DFT results

Crystal & Space group & Functional & Result \\
\hline
β-SeO2 & Pmc21 & r²SCAN+rVV10 & highest zone-centre vibrational wavenumber excluding the longitudinal-optical (LO) shift 927 1/cm; wavenumber of the most intense Raman band in the 700–1400 cm⁻¹ region 885 1/cm; Raman efficiency of the most intense line between 700 and 1400 cm⁻¹ 529.2 10⁻⁹ per cm and steradian; peak area of the strongest Raman mode in the 700–1400 cm⁻¹ region normalized to the area of the entire spectrum 20 %; total Raman scattering efficiency in the 700–1400 cm⁻¹ range (excluding LO modes) 701.6 10⁻⁹ per cm and steradian \\
Bi$_{2}$Ge$_{3}$O$_{9}$ & P6$_{3}$/m, No. 176 & DFT (r2SCAN) & highest zone-centre vibrational wavenumber excluding the longitudinal-optical (LO) shift 888 1/cm; fraction of the full-spectrum IR intensity in the strongest line between 770 and 1250 cm⁻¹ 23 %; integrated molar absorption coefficient of the strongest IR line from 770 to 1250 cm⁻¹ 2515 km/mol per formula unit; ΣI_IR/V (770–1250 cm⁻¹) 14.49 km/mol per Å³; ν of the strongest IR band within 770–1250 cm⁻¹ 783 1/cm \\